DFT results

ZrP2Se6 (space group #146)
functional: r2SCAN+rVV10
Bader partial charge averaged over Zr sites: 2.01 e
Bader partial charge averaged over P sites: 0.43 e
Bader partial charge averaged over Se sites: -0.48 e

Mn3Fe (space group #65)
functional: DFT (r2SCAN)
Bader partial charge averaged over Mn sites: 0.09 e
Bader partial charge averaged over Fe sites: -0.27 e

CuSi2P3 (space group Cc)
functional: DFT (r2SCAN)
Fröhlich polaron constant α of conduction electrons: 0.095
electron polaron binding energy: 4.7 meV
polaron effective mass m*_p (electron): 0.40 m_e
mean LO phonon frequency ω_LO: 50 meV

Ir(001) deposited on MoSi-terminated Mo3Si(001)
functional: r2SCAN+rVV10
interfacial distance: 1.97 Å

Rb14Ba2O9 (space group #147)
functional: r2SCAN+rVV10
effective mass of holes in the a–b plane: 14 m_e
c-axis hole mass m_h,c: 40 m_e

Sm3AlS6 (space group #36)
functional: DFT (r2SCAN)
remark: without LO-TO splitting
top zone-centre optical mode: 456 cm-1

YAs2O4Cl (space group #90)
functional: DFT (r2SCAN)
electron effective mass for density of states calculations: 2.1 m_e
CB effective density of states at 300 K: 7.6e+19 per cm³
energy separation to the next conduction band: 0.08 eV
effective mass of holes: 2.7 m_e
density-of-states mass m_d* for holes: 3.3 m_e
VB effective density of states at 300 K: 1.5e+20 per cm³

Ba2InO3Cl (space group #129)
functional: DFT (r2SCAN)
electron occupation of the 2p subshell per oxygen atom: 5.2
centre of gravity of the occupied O 2p states with respect to the top of the valence band: -1.40 eV
electron occupation of the 3p subshell per chlorine atom: 5.7
centre of gravity of the occupied Cl 3p states with respect to the top of the valence band: -2.79 eV

Ac4Ni3FeO12 (space group #2)
functional: r2SCAN+U
average volume per atom: 12.1 Å³/atom

ordered PbZr0.5Ti0.5O3 (space group #107)
functional: DFT (r2SCAN)
frequency-pressure slope of the highest phonon mode: 6.7 cm-1/GPa
mode Grüneisen parameter of the highest-frequency phonon: 0.80
bulk modulus: 96 GPa
observed: PbZr0.5Ti0.5O3 (alloy): bulk modulus 76 GPa (ceramic, sample possibly porous)

C8H16MnN8O6 (space group #14)
functional: r2SCAN+rVV10
Curie-Weiss temperature θ_CW: -0.49 K

Ba2Pt4AuGe3 (space group P-4m2)
functional: DFT (r2SCAN)
DOS at E_F with SOC: 0.51 per eV per atom